[r²SCAN+rVV10] Si0.54La0.4B0.06OxNy glass (N/(N+O) = 0.35) (remark: a learned potential made the glass): clamped-ion relative permittivity = 3.76, static dielectric constant = 16.3
[r²SCAN+rVV10] Ta0.61Nb0.17Bi0.11Ge0.11O2.335 glass (remark: a learned potential made the glass): clamped-ion relative permittivity = 4.31, static dielectric constant = 22.3
[r²SCAN+rVV10] amorphous Al61La27Nb12 oxide (remark: a learned potential made the glass): clamped-ion relative permittivity = 3.54, static dielectric constant = 15.8
[r²SCAN+rVV10] Al0.62Y0.15Zr0.13La0.1O1.565 glass (remark: a learned potential made the glass): clamped-ion relative permittivity = 3.32, static dielectric constant = 13.4
[r²SCAN+rVV10] Ga0.91Mg0.09O1.455 glass (remark: a learned potential made the glass): clamped-ion relative permittivity = 3.49, static dielectric constant = 11.0
[r²SCAN+rVV10] amorphous Ge5Se95 (remark: a learned potential made the glass): clamped-ion relative permittivity = 7.17, static dielectric constant = 8.76
[r²SCAN+rVV10] Zn0.51Sn0.28Ga0.21O1.385 glass (remark: a learned potential made the glass): clamped-ion relative permittivity = 4.09, static dielectric constant = 13.9
[r²SCAN+rVV10] Al0.5Ca0.34B0.16OxNy glass (N/(N+O) = 0.38) (remark: a learned potential made the glass): clamped-ion relative permittivity = 3.33, static dielectric constant = 10.6
[r²SCAN+rVV10] Hf0.6Sr0.33Ti0.07O1.67 glass (remark: a learned potential made the glass): clamped-ion relative permittivity = 3.85, static dielectric constant = 16.9
[r²SCAN+rVV10] La0.72Al0.28O1.5 glass (remark: a learned potential made the glass): clamped-ion relative permittivity = 3.91, static dielectric constant = 22.8
[r²SCAN+rVV10] Si0.59Ba0.28Mg0.13OxNy glass (N/(N+O) = 0.43) (remark: a learned potential made the glass): clamped-ion relative permittivity = 3.35, static dielectric constant = 11.3
[r²SCAN+rVV10] (PbO)0.228(Bi2O3)0.058(Al2O3)0.13(SiO2)0.585 glass (remark: a learned potential made the glass): clamped-ion relative permittivity = 3.00, static dielectric constant = 10.4
[r²SCAN+rVV10] Nb0.54Ta0.37Hf0.09O2.455 glass (remark: a learned potential made the glass): clamped-ion relative permittivity = 4.38, static dielectric constant = 23.7
[r²SCAN+rVV10] Zn0.63Sn0.26In0.11O1.315 glass (remark: a learned potential made the glass): clamped-ion relative permittivity = 4.33, static dielectric constant = 15.0
[r²SCAN+rVV10] amorphous Si74B14Al12 oxide (remark: a learned potential made the glass): clamped-ion relative permittivity = 2.22, static dielectric constant = 4.18
[r²SCAN+rVV10] Al0.76Zr0.24OxNy glass (N/(N+O) = 0.4) (remark: a learned potential made the glass): clamped-ion relative permittivity = 4.13, static dielectric constant = 13.5
[r²SCAN+rVV10] Si0.74Mg0.2P0.06O1.83 glass (remark: a learned potential made the glass; the cells have voids): clamped-ion relative permittivity = 2.26, static dielectric constant = 4.86
[r²SCAN+rVV10] Si0.57B0.23La0.2O1.785 glass (remark: a learned potential made the glass): clamped-ion relative permittivity = 2.63, static dielectric constant = 7.72
[r²SCAN+rVV10] Zn0.69W0.17Ga0.14O1.41 glass (remark: a learned potential made the glass): clamped-ion relative permittivity = 3.91, static dielectric constant = 12.7